Computed values

- 2H-gallium(III) antimonide: DFT-PBEsol volume of the conventional unit cell (4 atoms) 113.4 Å³
- LaSc₃Co₄Ge₂Si₂ [I4mm]: DFT-PBEsol volume of the conventional unit cell 389.6 Å³, number of atoms in the cell 24
- LiSeAsS [Cm]: DFT (r2SCAN) volume of the conventional unit cell 164.9 Å³, number of formula units Z 2
- NiSi₂ (nickel disilicide) [Fm3̄m]: PET-MAD-S 1.6 (machine-learned potential) volume of the conventional unit cell (Z = 4) 154.8 Å³
- Au₂SiS₃ [P2₁/c]: r²SCAN+rVV10 volume of the conventional unit cell 594.0 Å³, number of atoms in the cell 24, volume per atom 24.75 Å³
- PtPd₂ [P3̄m1]: DFT (LDA) volume of the conventional unit cell 42.95 Å³, number of formula units Z 1
- Li2PdH3 [Immm]: DFT (r2SCAN) volume of the conventional unit cell 109.3 Å³, number of formula units Z 2
- TiIrO₃ [R3c]: DFT-PBE volume of the conventional unit cell (hexagonal axes, Z = 6) 328.6 Å³, volume per atom 10.95 Å³
- CsSbSe₂ [P2₁/c]: DFT (r2SCAN) volume of the conventional unit cell 590.2 Å³, number of atoms in the cell 16, volume per atom 36.89 Å³
- TaWPt6 [P-6m2]: mBEEF volume of the conventional unit cell 118.8 Å³, number of formula units Z 1
- FeAlH₆ [R3̄]: hybrid DFT (HSE06) volume of the conventional unit cell (hexagonal axes, Z = 3) 175.4 Å³, volume per atom 7.307 Å³
- InGaAlN3 [P63mc]: PET-OMat-S (machine-learned potential) volume of the conventional unit cell (Z = 2) 153.0 Å³